manganese hafnium tungsten oxide (Mn2HfWO6) (P1, no. 1)
functional: r2SCAN+U
conventional cell volume: 119.9 Å³
number of formula units Z: 1
volume per atom: 11.99 Å³

strontium tin fluoride (SrSnF4) (P4/nmm, no. 129)
functional: rev-vdW-DF2
conventional cell volume: 191.1 Å³
number of atoms in the cell: 12

hafnium niobium titanium oxide (HfNb2TiO8) (Cmm2, no. 35)
functional: DFT-PBEsol
conventional cell volume: 277.8 Å³
number of formula units Z: 2
volume per atom: 11.57 Å³

Mn2AsSb (P-6m2, no. 187)
functional: MACE-MPA-0 (machine-learned potential)
conventional cell volume: 72.95 Å³
number of formula units Z: 1

Co3Pt3Cu2 (R3m)
functional: MACE-MPA-0 (machine-learned potential)
conventional cell volume (hexagonal axes): 321.0 Å³
number of formula units Z: 3

barium strontium platinum germanide (BaSrPtGe) (R3m, no. 160)
functional: DFT-PBEsol
conventional cell volume (hexagonal axes, Z = 3): 419.2 Å³

Bi4GeTe7 (P-3m1, no. 164)
functional: DFT (r2SCAN)
conventional cell volume: 417.2 Å³
number of atoms in the cell: 12

La12Co5Zn intermetallic (Immm, no. 71)
functional: DFT (r2SCAN)
conventional cell volume: 991.1 Å³
number of formula units Z: 2

TiAg intermetallic (R-3m, no. 166)
functional: DFT (r2SCAN)
conventional cell volume (hexagonal axes): 102.0 Å³
number of atoms in the cell: 6
volume per atom: 17.01 Å³

Au2Ag7Sn3 (Amm2)
functional: DFT-PBEsol
conventional cell volume: 451.1 Å³
number of formula units Z: 2

lanthanum nickel tin germanide (La2Ni4SnGe3) (P-4m2, no. 115)
functional: DFT (r2SCAN)
conventional cell volume: 178.3 Å³
number of formula units Z: 1

Si3H10Cl2N2O4 (P-1)
functional: rVV10
conventional cell volume: 506.4 Å³
number of atoms in the cell: 42